Calculated properties

MnFeNi (Fmm2) by RPBE -> magnetic moment per formula unit 0.00 μB
Pb₂FeGe₂O₇ (P4̄2₁m) by PBE+U -> magnetic moment per formula unit 0.00 μB
half-Heusler YNiSb by r²SCAN -> magnetic moment per formula unit 0.00 μB
Sr₃FeNiO₆ (R3̄c) by r²SCAN (remark: another spin order may be lower) -> magnetic moment per formula unit 4.00 μB
CaCdGe (P-62m) by r²SCAN -> magnetic moment per formula unit 0.00 μB
GeRu₂O₇ (C222₁) by r2SCAN+rVV10 -> magnetic moment per formula unit 0.00 μB
PbFeO3 (R3) by r2SCAN+U -> magnetic moment per formula unit 0.00 μB
Ag₃NbS₄ (P4̄3m) by r2SCAN+rVV10 -> magnetic moment per formula unit 0.00 μB
C8H12CuN6O8 (P21/c) by r2SCAN+rVV10 -> magnetic moment per formula unit 0.00 μB
Mo2CH (P4/mmm) by r²SCAN -> magnetic moment per formula unit 0.00 μB
VW₄Pb (P4/nmm) by r²SCAN -> magnetic moment per formula unit 0.00 μB
FeIrRhGe (F-43m) by PBEsol+SOC (remark: another spin order may be lower) -> magnetic moment per formula unit 3.47 μB